Simulation summary

1. Ga₄RhNi₃Y₂ (No. 115), (001) surface plane, Y-terminated, with Ni beneath and, on the other side, Ga-terminated, with NiRh beneath: r2SCAN meta-GGA surface energy γ̄ (mean of top and bottom surfaces) 1.66 J m-2, average isotropic surface stress (positive = tensile) 1.6 N/m
2. Pt₅Ge (No. 2): r2SCAN meta-GGA Pt-5d N(EF) per eV per Pt atom 0.79, Ge-4s N(EF) per eV per Ge atom 0.14, Ge-4p N(EF) per eV per Ge atom 0.17
3. Sc₆AuSe₃S₂ (No. 12): r2SCAN meta-GGA average Au Bader charge -2.12 e, average Sc Bader charge 1.63 e, average Se Bader charge -1.48 e, average S Bader charge -1.61 e
4. Sb4SSe3Te2 (Cm), neutral Se vacancy (site 2 of 3), 30-atom cell: r2SCANh (remark: doubtful: the cells may differ in a second way, such as a distortion that only some of them made, so their differences needn't come from the stated change) theoretical maximum bandgap in the neighbourhood of the Fermi energy 0.736 eV, theoretical gap between the highest occupied and lowest unoccupied levels 0.736 eV
5. C₃₀H₃₀O₆S₂ (No. 5): r2SCAN+rVV10 electron DOS mass mde 6.6 mₑ, effective density of states at the conduction band edge at room temperature 4.3e+20 cm^-3, energy separation to the next conduction band 0.01 eV, effective hole mass 11 mₑ, density-of-states mass md* for holes 12 mₑ, effective DOS Nv (T = 300 K) 9.9e+20 cm^-3
6. amorphous Si58H42 at 2.048 g/cm³: r2SCAN+rVV10 (remark: a learned potential made the glass) E 70.7 GPa, average coordination number Z 4.01, average bond length 2.321 angstrom, ΔE_form 0.198 eV/atom, calculated pressure 4.7 GPa
7. CeNaP₂Se₆ (No. 14): r2SCAN+rVV10 E_hull 0.0 meV/atom, E_coh per atom 3.80 eV/atom, calculated density 4.60 g/cm^3
8. GaCdCsBr₄ (No. 11): HSE06 hybrid DFT theoretical minimum vertical gap between the valence and conduction bands 3.64 eV, theoretical E_gap with SO coupling 3.62 eV
9. SrMgZn2F8 (Cmmm): r2SCAN meta-GGA average Sr Bader charge 1.72 e, average Mg Bader charge 1.80 e, average Zn Bader charge 1.52 e, average F Bader charge -0.82 e
10. CuMnGaSe3 (Cm): r2SCAN meta-GGA E_hull 22 meV/atom, E_coh per atom 3.60 eV/atom, calculated density 5.15 g/cm^3
11. Ag₂LaSr (No. 123): r2SCAN meta-GGA shear modulus G 16.8 GPa, E 44.0 GPa, Poisson's ratio (μ) 0.31, calculated density 6.36 g/cm^3, inverse volume compressibility 38.9 GPa, Ranganathan–Ostoja-Starzewski anisotropy index 0.29
12. TiWC (Pmn21): DFT-LDA volume per atom 12 Å3/atom
13. PtLaAs (No. 109): GGA-PBEsol lowest ω_opt(Γ) (< 0 if imaginary) 39.09 1/cm
14. MoMnSe₄ (No. 187): r2SCAN+rVV10 (remark: may be too low, without LO-TO splitting) maximum phonon frequency 349 1/cm
15. RuTmBa₂O₆ (No. 225): r2SCAN meta-GGA electron band mass 0.87 mₑ
16. Cu₂SrBaS₂F₂ (No. 99), electron transport: HSE06 with spin–orbit coupling maximum PF/τ at room temperature 8.5 ×10¹⁰ W/(m K² s), maximum PF/τ at 600 K 18 ×10¹⁰ W/(m K² s), maximum PF/τ at 900 K 28 ×10¹⁰ W/(m K² s)
17. As₃Al₅N₇P (No. 156): PET-OMAD-S (machine-learned potential) (remark: without LO-TO splitting) top zone-centre optical mode 811 1/cm
18. Pb₂PdLaSi (No. 107): r2SCAN meta-GGA calculated density 9.241 g/cm^3, average nearest-neighbor distance 2.724 angstrom, lattice parameter a 4.793 angstrom, cell length c 10.76 angstrom, average distance from the Pb site to its 4 nearest neighbors 2.854 angstrom
19. PaFeO₄ (No. 141): r2SCAN meta-GGA bulk modulus B0 199 GPa
20. V5MnRu6 (Cmmm): r2SCAN meta-GGA average V Bader charge 1.13 e, average Mn Bader charge 0.66 e, average Ru Bader charge -1.06 e
21. Fm-3m CdF2(110) on F-43m GaN(110): r2SCAN+rVV10 work of separation per unit area 1.74 J m-2, d_min (film–substrate) 1.90 angstrom, interfacial dipole energy -1.00 eV
22. C₁₄H₁₄N₂O (No. 2): r2SCAN+rVV10 E_hull 175 meV/atom, E_coh per atom 5.02 eV/atom, calculated density 1.38 g/cm^3
23. V6Mo5Rh (Immm): r2SCAN meta-GGA electric field gradient Vzz at Rh 1.17 ×10²¹ V/m², ηQ(Rh) 0.07
24. Ga₅Ta₆ (No. 194), aluminum-for-gallium substitution (next to 8 Ta), sublattice concentration 1/20: HSE06 hybrid DFT electronic DOS in a window of about ±0.4 eV centered on the Fermi energy 0.309 states/eV per atom